Computed values

Q: What does r²SCAN give for La3FeBi (No. 160)?
A: The unit-cell volume (hexagonal axes, 15 atoms) is 440.2 Å³.

Q: What does r²SCAN give for ordered ZnSe0.25S0.75 (No. 215)?
A: The unit-cell volume (8 atoms) is 162.6 Å³ and the volume per atom is 20.32 Å³.

Task: estimate the PET-OMAD-S (machine-learned potential) result for Ga2Al2AsSb3 (No. 8).
Answer: unit-cell volume 438.0 Å³ and number of formula units Z 2

Task: estimate the GGA-PBEsol result for Cd6S2SeTe3 (No. 156).
Answer: unit-cell volume 357.8 Å³, number of atoms in the cell 12 and volume per atom 29.82 Å³

Q: What does GGA-PBEsol give for Mn2CoNi5 (No. 47)?
A: The unit-cell volume (8 atoms) is 85.35 Å³ and the volume per atom is 10.67 Å³.

Task: estimate the r2SCAN+rVV10 result for BaTe2O6 (No. 63).
Answer: unit-cell volume 521.3 Å³, number of atoms in the cell 36 and volume per atom 14.48 Å³

Task: estimate the GGA-PBE result for WN (No. 194).
Answer: unit-cell volume (8 atoms) 82.62 Å³

Task: estimate the BEEF-vdW result for Al4NP2Sb (No. 115).
Answer: unit-cell volume (8 atoms) 156.2 Å³